DFT results

- Na3Ba3Bi2P in P-6: GGA-PBEsol conventional cell volume (Z = 1) 294.6 Å³
- Zr4Sb3 in I-43d: r²SCAN conventional cell volume 645.1 Å³, number of atoms in the cell 28
- Nb3SBr6Cl in Cm: r2SCAN+rVV10 conventional cell volume 545.8 Å³, number of atoms in the cell 22, volume per atom 24.81 Å³
- SnSi4C3Ge2 in Imm2: rev-vdW-DF2 conventional cell volume 323.6 Å³, number of atoms in the cell 20
- TiFe2CoNi in P4mm: PET-OMat-S (machine-learned potential) conventional cell volume 123.7 Å³, number of atoms in the cell 10, volume per atom 12.37 Å³
- Li3NbO4 in C2/m: r2SCAN+rVV10 conventional cell volume 339.5 Å³, number of atoms in the cell 32
- C18H12AgS12 in P-1: r2SCAN+D3(BJ) conventional cell volume 546.0 Å³, number of formula units Z 1, volume per atom 12.70 Å³
- YGaTe3 in Ama2: r2SCAN+rVV10 conventional cell volume 712.8 Å³, number of atoms in the cell 20
- CaSn(BO3)2 in R-3c: r²SCAN conventional cell volume (hexagonal axes, 60 atoms) 666.0 Å³, volume per atom 11.10 Å³
- ThPt3 in Pm-3m: r²SCAN conventional cell volume (Z = 1) 75.00 Å³
- ZrCr2N3 in Immm: GGA-PBE conventional cell volume 121.3 Å³, number of formula units Z 2
- MgPd4Ga3 in Im-3m: r²SCAN conventional cell volume 234.6 Å³, number of atoms in the cell 16, volume per atom 14.66 Å³
- (C2H2NCl3)(Cl2) in P-1: r2SCAN+D4 conventional cell volume (Z = 2) 389.2 Å³
- Li2MgSnTe4 in I-4: HSE06 conventional cell volume 525.6 Å³, number of formula units Z 2, volume per atom 32.85 Å³
- Mg2Zn4GeO8 in I4/mmm: GGA-PBEsol conventional cell volume 304.6 Å³, number of formula units Z 2
- TiCo2Bi in Fm-3m: r²SCAN (remark: doubtful) conventional cell volume 240.8 Å³, number of formula units Z 4, volume per atom 15.05 Å³
- MgZnO2 in P3m1: rigid-ion Morse (force field) conventional cell volume (4 atoms) 47.37 Å³
- MoPt2-type VNi2: LDA conventional cell volume 64.03 Å³, number of formula units Z 2
- K3ScV2O8 in P-3m1: r²SCAN conventional cell volume (14 atoms) 212.8 Å³
- TeCl2F2 in C2/c: r2SCAN+D4 conventional cell volume (20 atoms) 485.2 Å³
- Pb2HfTiO6 in Fm-3m: r2SCAN+rVV10 conventional cell volume 514.7 Å³, number of formula units Z 4, volume per atom 12.87 Å³
- C1b MnPtSn: r²SCAN conventional cell volume 238.9 Å³, number of atoms in the cell 12
- Na2MnAlH6 in Fm-3m: r²SCAN conventional cell volume (Z = 4) 336.8 Å³
- ScIn3AlN5 in R3m: GGA-PBEsol conventional cell volume (hexagonal axes) 426.4 Å³, number of atoms in the cell 30